DFT results

According to PBEsol+DMFT, Ti6Sn2O [P-3m1] has a largest screened d-shell local moment in the paramagnetic phase of 0.267 μ_B and a maximum equal-time d-shell moment of 1.667 μ_B.
According to PBEsol+DMFT, the (001) surface of Ti2Co7 [Fmmm] (5.8 Å film) has a largest screened d-shell local moment in the paramagnetic phase of 0.755 μ_B, a maximum equal-time d-shell moment of 1.636 μ_B and a mass enhancement factor of 2.026.
According to PBEsol+DMFT, titanium replacing cadmium (Ti_Cd) in rocksalt CdS (1 out of 27) has a largest screened d-shell local moment in the paramagnetic phase of 0.997 μ_B and a maximum equal-time d-shell moment of 1.435 μ_B.
According to PBEsol+DMFT, Fe4Co3 [I4/mmm] (at a pressure of 12 GPa) has a largest screened d-shell local moment in the paramagnetic phase of 2.095 μ_B and a maximum equal-time d-shell moment of 2.487 μ_B.